First-principles data

Pd3PtAl3Si [R3] by r2SCAN => unit-cell volume (hexagonal axes, Z = 3) 342.2 Å³
Cd1 Mg1 O3 Zn1 [Cm] by PET-OMAD-S (machine-learned potential) => unit-cell volume (Z = 2) 157.5 Å³
Mg4 O8 Si1 Sn1 [P2/m] by SevenNet-0 (machine-learned potential) => unit-cell volume 143.1 Å³, number of formula units Z 1
FeCl2 [R-3m] by rev-vdW-DF2 => unit-cell volume (hexagonal axes, Z = 3) 183.0 Å³
Ga1 In1 S2 Se1 [Cmc21] by HSE06 => unit-cell volume (Z = 4) 512.8 Å³, volume per atom 25.64 Å³
Fe1 Ga1 N2 [I-42d] by r2SCAN => unit-cell volume (Z = 4) 181.1 Å³
H1 In1 Se1 [P-1] by LDA (remark: doubtful: it relaxed to a cell whose proportions differ from the given one's by over 8%) => unit-cell volume 133.4 Å³, number of formula units Z 2
InGa2P3 [Cmc21] by SevenNet-l3i5 (machine-learned potential) => unit-cell volume (Z = 4) 544.0 Å³, volume per atom 22.67 Å³
Ba2 Cu1 Nb2 O10 Ta1 [P4/mmm] by r2SCAN => unit-cell volume 254.6 Å³, number of atoms in the cell 16
Cd2 S2 Se3 Zn3 [P21] by r2SCAN => unit-cell volume 473.6 Å³, number of formula units Z 2
O4 S5 [I-4] by rev-vdW-DF2 => unit-cell volume (18 atoms) 304.2 Å³
La1 N2 Se1 Ta1 [P4mm] by PET-OMat-S (machine-learned potential) => unit-cell volume 95.84 Å³, number of atoms in the cell 5, volume per atom 19.17 Å³
S1 Ti2 [P63/mmc] by PET-MAD-S 1.6 (machine-learned potential) => unit-cell volume (Z = 2) 96.33 Å³
Ca1 Pt2 Sn3 [Pn-3m] by PBEsol => unit-cell volume 271.8 Å³, number of atoms in the cell 12, volume per atom 22.65 Å³
Ga5 Mg1 [P-6m2] by revTPSS => unit-cell volume (Z = 1) 108.5 Å³, volume per atom 18.09 Å³
NaCuF3 [P21/c] by r2SCAN => unit-cell volume (Z = 4) 232.8 Å³
BaOs4B4 [P42/n] by PBE => unit-cell volume (Z = 2) 241.4 Å³
At1 Cl5 Zr2 [Amm2] by r2SCAN+rVV10 => unit-cell volume (Z = 2) 476.8 Å³
Au1 K1 S3 [C2/c] by HSE06 => unit-cell volume 596.7 Å³, number of formula units Z 4, volume per atom 29.83 Å³
selenium [Pm-3m] by r2SCAN => unit-cell volume (1 atom) 22.23 Å³
Al1 Ru1 Y2 [P4/mmm] by r2SCAN => unit-cell volume (Z = 1) 86.81 Å³, volume per atom 21.70 Å³
Bi4 Ge5 O18 Pb1 [P1] by r2SCANh => unit-cell volume (28 atoms) 425.6 Å³
Al1 Ga3 N4 [Amm2] by r2SCAN => unit-cell volume (16 atoms) 179.0 Å³
cubic CoSe2 [Pa-3] by r2SCAN+rVV10 => unit-cell volume (Z = 4) 200.4 Å³
Al1 Ga7 Sb8 [F-43m] by HSE06 => unit-cell volume 1853 Å³, number of formula units Z 4
InGaAl2N3As [Pm] by HSE06 => unit-cell volume (Z = 1) 114.0 Å³, volume per atom 14.25 Å³
As1 C2 Pb1 V4 [P-6m2] by HSE06 => unit-cell volume 101.4 Å³, number of atoms in the cell 8
TiPtCu2 [Pnma] by r2SCAN => unit-cell volume (Z = 4) 215.7 Å³
Ag2 F8 Li3 Mn1 [Cm] by PBE+U => unit-cell volume (28 atoms) 372.1 Å³
InGa4As4P [Imm2] by PBEsol => unit-cell volume 463.0 Å³, number of formula units Z 2, volume per atom 23.15 Å³
Ge2 Lu1 O7 Y1 [C2] by MACE-MPA-0 (machine-learned potential) => unit-cell volume 309.4 Å³, number of formula units Z 2
bixbyite In2O3 [Ia-3] by r2SCANh => unit-cell volume (Z = 16) 1037 Å³, volume per atom 12.96 Å³